Computed values

SnSiP2 [I-42d] | vdW-DF | lowest optical phonon frequency at Γ (imaginary shown as negative) 63.41 cm⁻¹
cesium rubidium palladium fluoride CsRbPdF₄ [Pmmm, no. 47] | DFT (PBEsol) | lowest optical phonon frequency at Γ (imaginary shown as negative) 60.69 cm⁻¹
FeAlGe [P4/nmm] | DFT (r2SCAN) | lowest optical phonon frequency at Γ (imaginary shown as negative) 154.8 cm⁻¹
anatase hafnium oxide, under uniaxial strain of +1% in the [001] direction | DFT (PBEsol) | lowest optical phonon frequency at Γ (imaginary shown as negative) 116.0 cm⁻¹ | isotropic average of the lattice thermal conductivity tensor at 300 K 16.49 W m-1 K-1 | basal-plane (⊥ c) lattice thermal conductivity at T = 300 K 20.27 W m-1 K-1 | c-axis lattice thermal conductivity at 300 K 8.921 W m-1 K-1 | average lattice thermal conductivity of the isotopically pure crystal at 300 K 16.55 W m-1 K-1; vs expt.: unstrained HfO2 (phase not stated): thermal conductivity = 1.67 W/(m K) (311 K), thermal conductivity = 1.14 W/(m K) (298 to 698 K)